Computed values

MACE-MPA-0 (machine-learned potential) gives In2VO5 [Cmcm] a unit-cell volume of 435.1 Å³ and a number of formula units Z of 4.
r2SCAN meta-GGA gives La2BiSbO8 [C2] a unit-cell volume of 345.7 Å³, a number of atoms in the cell of 24 and a volume per atom of 14.41 Å³.
PET-OMat-S (machine-learned potential) gives Ge4Si3C [Pm] a unit-cell volume of 152.2 Å³, a number of atoms in the cell of 8 and a volume per atom of 19.02 Å³.
PET-OMAD-S (machine-learned potential) predicts that SnGeSe2 [P4/mmm] has a unit-cell volume of 95.73 Å³, a number of formula units Z of 1 and a volume per atom of 23.93 Å³.
DFT (PBE) gives KNi5TlS2 [P4/mmm] a unit-cell volume (9 atoms) of 146.1 Å³.
r2SCAN meta-GGA gives beta-CsBiS2 [P2_1/c] a unit-cell volume (Z = 4) of 554.6 Å³.
rev-vdW-DF2 predicts that Ba2Au [I4/mmm] has a unit-cell volume of 246.3 Å³ and a number of formula units Z of 2.
DFT (PBEsol) gives WMo3N4 [C2/m] a unit-cell volume of 157.5 Å³ and a number of atoms in the cell of 16.
rVV10 predicts that Ta3ReS6Se2 [Imm2] has a unit-cell volume of 484.1 Å³ and a number of formula units Z of 2.
MACE-MPA-0 (machine-learned potential) predicts that CsLiSO4 [F-43m] has a unit-cell volume of 494.3 Å³ and a number of atoms in the cell of 28.
r2SCAN meta-GGA gives BaP3 [C2/m] a unit-cell volume (Z = 4) of 400.6 Å³.
optB86b-vdW gives Hf2N2Se [P6_3/mmc] a unit-cell volume (10 atoms) of 148.3 Å³.
HSE06+D3(BJ) gives Sn3S2Se2Te2 [P3m1] a unit-cell volume of 227.9 Å³ and a number of formula units Z of 1.
r2SCAN meta-GGA gives Dy2ScInO [P4/mmm] a unit-cell volume (5 atoms) of 104.4 Å³.
r2SCAN meta-GGA predicts that Pb2ZrSnO6 [Pmm2] has a unit-cell volume (Z = 1) of 141.8 Å³.
r2SCAN+rVV10 gives SnGeSiS6 [P-1] a unit-cell volume (Z = 6) of 1246 Å³.